Calculated properties

triclinic SrCo<sub>2</sub>(AsO<sub>4</sub>)<sub>2</sub> [#2] was studied in r2SCAN+U, where its largest spin moment within a sphere equals 2.58 μB.
orthorhombic TiPt<sub>3</sub>Al<sub>2</sub> [#47] was studied in DFT-r2SCAN, where its largest spin moment within a sphere equals 0.32 μB.
tetragonal Sc<sub>3</sub>Co<sub>2</sub>Ag [#123] was studied in DFT-r2SCAN, where its largest spin moment within a sphere equals 1.30 μB.
Within r2SCAN+rVV10, monoclinic CaRuF<sub>6</sub> [#12] is found to have a largest spin moment within a sphere of 1.15 μB.
Within r2SCAN+rVV10, monoclinic Rb<sub>2</sub>LiNp<sub>2</sub>S<sub>6</sub> [#12] is found to have a largest spin moment within a sphere of 2.64 μB.
tetragonal La<sub>5</sub>Co<sub>2</sub>Pd [#140] was studied in DFT-r2SCAN, where its largest spin moment within a sphere equals 0.66 μB.
monoclinic Ca<sub>2</sub>TaMoO<sub>6</sub> [#14] was studied in r2SCAN+U, where its largest spin moment within a sphere equals 1.70 μB, its mean spin splitting in the top 1 eV of filled states equals 0.021 eV, its mean spin splitting in the bottom 1 eV of empty states equals 0.031 eV and its best other order less best altermagnet equals -0.9 meV per magnetic atom.
monoclinic Tl<sub>3</sub>Bi<sub>2</sub>CrS<sub>6</sub> [#12] was studied in r2SCAN+rVV10, where its largest spin moment within a sphere equals 2.77 μB.
Within r2SCAN+rVV10, monoclinic K<sub>2</sub>PaS<sub>3</sub> [#12] is found to have a largest spin moment within a sphere of 0.94 μB.
monoclinic K<sub>3</sub>Ce<sub>2</sub>HfS<sub>6</sub> [#12] was studied in r2SCAN+rVV10, where its largest spin moment within a sphere equals 1.03 μB.
Within r2SCAN+U, monoclinic NpF<sub>4</sub> [#15] is found to have a largest spin moment within a sphere of 2.62 μB and a best other order less best altermagnet of -0.6 meV per magnetic atom.
Within DFT-r2SCAN, tetragonal Ba<sub>2</sub>PdRuO<sub>6</sub> [#87] is found to have a largest spin moment within a sphere of 1.07 μB.
Within DFT-r2SCAN, tetragonal MnPt<sub>6</sub>Sb [#123] is found to have a largest spin moment within a sphere of 4.20 μB.
Within DFT-r2SCAN, monoclinic Li<sub>2</sub>AgRuCl<sub>8</sub> [#10] is found to have a largest spin moment within a sphere of 1.36 μB.
monoclinic FeNpO<sub>4</sub> [#14] was studied in r2SCAN+U, where its largest spin moment within a sphere equals 3.46 μB, its mean spin splitting in the top 1 eV of filled states equals 0.029 eV, its mean spin splitting in the bottom 1 eV of empty states equals 0.025 eV and its best other order less best altermagnet equals 8.9 meV per magnetic atom.
Within DFT-r2SCAN, Mn2NiGaC [P4/mmm] is found to have a largest spin moment within a sphere of 2.73 μB and a best other order less best altermagnet of -142 meV per magnetic atom.